{"formula": "alpha-GeSe", "sg": "Pnma", "case": "Ga at the Ge position", "xc": "DD-RSH-CAM", "transition level above valence band (+1/0) [eV]": 0.43, "transition level below conduction band (+1/0) [eV]": 0.92, "transition level above valence band (0/-1) [eV]": 0.49, "transition level below conduction band (0/-1) [eV]": 0.86}
{"formula": "SrCa2Ti2O7", "sg": "Cmc21", "xc": "r²SCAN", "net magnetic moment [μB/atom]": 0.00}
{"formula": "WCoPt", "sg": "Imm2", "case": "neutral W-on-Co antisite, calculated in a cell of 27 atoms", "xc": "GGA-PBEsol", "density of states within about 0.4 eV of the Fermi level [states/eV per atom]": 0.860}
{"formula": "Sr2Bi2O5", "sg": "P21/c", "xc": "r²SCAN", "hole mass (along b) [m_e]": 1.1, "hole mass (at 7° from c) [m_e]": 1.1, "hole mass (at 7° from the normal to the bc plane) [m_e]": 1.8}